According to r²SCAN, UCo3B2 [P6/mmm] has a U-6d N(E$_{F}$) per eV per U atom of 0.11, a U-5f N(E$_{F}$) per eV per U atom of 0.86, a Co-3d N(E$_{F}$) per eV per Co atom of 0.37 and a B-2p N(E$_{F}$) per eV per B atom of 0.10.
According to r²SCAN, SnPbYI7 [Cm] has a theoretical E$_{gap}$ of 2.3 eV.
At the r²SCAN level, NbRh on top of GaN (000$\bar{1}$) shows an interfacial energy σ of 0.80 J m-2.
At the HSE06 level, Mg$_{2}$Rb$_{2}$SnTe$_{4}$ [C2/m] (remark: without LO-TO splitting) shows a highest optical phonon frequency at Γ of 293 cm^-1.